[r2SCAN] cubic LiSrLaTeO6 in F-43m, cubic: number of electrons in occupied 5p states per Te atom = 1.2, band center ε_5p − E_VBM of occupied Te states = -5.00 eV, number of electrons in occupied 2p states per O atom = 5.1, band center ε_2p − E_VBM of occupied O states = -2.06 eV
[r2SCAN] monoclinic Li6Br5Cl in C2/m, monoclinic: number of electrons in occupied 4p states per Br atom = 5.7, band center ε_4p − E_VBM of occupied Br states = -1.30 eV, number of electrons in occupied 3p states per Cl atom = 5.8, band center ε_3p − E_VBM of occupied Cl states = -1.98 eV
[r2SCAN] orthorhombic Y2PdGe6 in Amm2, orthorhombic: number of electrons in occupied 4p states per Ge atom = 2.7, barycentre of the filled part of the Ge 4p band referenced to the Fermi energy = -3.37 eV
[r2SCAN+U+rVV10] tetragonal KAgCoBr4 in I-4, tetragonal: number of electrons in occupied 3p states per K atom = 6.0, band center ε_3p − E_VBM of occupied K states = -12.53 eV, number of electrons in occupied 4d states per Ag atom = 9.9, band center ε_4d − E_VBM of occupied Ag states = -1.88 eV, number of electrons in occupied 3d states per Co atom = 7.3, band center ε_3d − E_VBM of occupied Co states = -3.88 eV
[r2SCAN+rVV10] tetragonal ordered HgTe0.5Se0.5 in P-4m2, tetragonal: number of electrons in occupied 4p states per Se atom = 4.9, barycentre of the filled part of the Se 4p band referenced to the Fermi energy = -2.74 eV
[r2SCAN] Rb4LiAg3F12 in Im-3m: number of electrons in occupied 4p states per Rb atom = 6.0, band center ε_4p − E_VBM of occupied Rb states = -8.83 eV, number of electrons in occupied 4d states per Ag atom = 9.2, band center ε_4d − E_VBM of occupied Ag states = -3.45 eV, number of electrons in occupied 2p states per F atom = 5.7, band center ε_2p − E_VBM of occupied F states = -3.31 eV
[r2SCAN+U] triclinic Li8Mn2Pa2O11 in P1, triclinic: number of electrons in occupied 2p states per O atom = 5.0, band center ε_2p − E_VBM of occupied O states = -3.37 eV
[r2SCAN+U] monoclinic NaCuCoO4 in P2/m, monoclinic: number of electrons in occupied 3d states per Cu atom = 8.8, barycentre of the filled part of the Cu 3d band referenced to the Fermi energy = -4.37 eV, number of electrons in occupied 3d states per Co atom = 7.1, barycentre of the filled part of the Co 3d band referenced to the Fermi energy = -2.45 eV, number of electrons in occupied 2p states per O atom = 4.9, barycentre of the filled part of the O 2p band referenced to the Fermi energy = -3.50 eV
[r2SCAN] orthorhombic ScTi5Ir6 in Immm, orthorhombic: number of electrons in occupied 3d states per Sc atom = 2.0, barycentre of the filled part of the Sc 3d band referenced to the Fermi energy = -2.68 eV, number of electrons in occupied 3d states per Ti atom = 2.8, barycentre of the filled part of the Ti 3d band referenced to the Fermi energy = -2.88 eV, number of electrons in occupied 5d states per Ir atom = 8.0, barycentre of the filled part of the Ir 5d band referenced to the Fermi energy = -3.53 eV
[r2SCAN] PdAu4 in C2/m: number of electrons in occupied 4d states per Pd atom = 9.5, barycentre of the filled part of the Pd 4d band referenced to the Fermi energy = -2.15 eV, number of electrons in occupied 5d states per Au atom = 9.7, barycentre of the filled part of the Au 5d band referenced to the Fermi energy = -4.17 eV
[r2SCAN] monoclinic La8Co3Ag2 in P2/m, monoclinic: number of electrons in occupied 5d states per La atom = 2.3, barycentre of the filled part of the La 5d band referenced to the Fermi energy = -1.44 eV, number of electrons in occupied 4f states per La atom = 0.2, barycentre of the filled part of the La 4f band referenced to the Fermi energy = -1.43 eV, number of electrons in occupied 3d states per Co atom = 7.9, barycentre of the filled part of the Co 3d band referenced to the Fermi energy = -1.70 eV
[r2SCAN] monoclinic gallium niobate in C2/m, monoclinic: number of electrons in occupied 2p states per O atom = 4.9, band center ε_2p − E_VBM of occupied O states = -2.12 eV
[r2SCAN] monoclinic Ca3AgAu in Pm, monoclinic: number of electrons in occupied 4d states per Ag atom = 9.9, barycentre of the filled part of the Ag 4d band referenced to the Fermi energy = -5.09 eV, number of electrons in occupied 5d states per Au atom = 9.9, barycentre of the filled part of the Au 5d band referenced to the Fermi energy = -4.90 eV
[r2SCAN+U] CuFeAtO6 in P42nm: number of electrons in occupied 2p states per O atom = 5.0, barycentre of the filled part of the O 2p band referenced to the Fermi energy = -3.29 eV
[r2SCAN+rVV10] monoclinic Ga2SbOCl7 in P2_1/m, monoclinic: number of electrons in occupied 4s states per Ga atom = 0.8, band center ε_4s − E_VBM of occupied Ga states = -7.27 eV, number of electrons in occupied 4p states per Ga atom = 0.8, band center ε_4p − E_VBM of occupied Ga states = -2.75 eV, number of electrons in occupied 5s states per Sb atom = 1.8, band center ε_5s − E_VBM of occupied Sb states = -6.30 eV
[r2SCAN] orthorhombic ordered Mg0.5Zn0.5Ga in Cmcm, orthorhombic: number of electrons in occupied 3d states per Zn atom = 9.9, barycentre of the filled part of the Zn 3d band referenced to the Fermi energy = -8.03 eV, number of electrons in occupied 4s states per Ga atom = 1.4, barycentre of the filled part of the Ga 4s band referenced to the Fermi energy = -6.56 eV, number of electrons in occupied 4p states per Ga atom = 2.8, barycentre of the filled part of the Ga 4p band referenced to the Fermi energy = -3.71 eV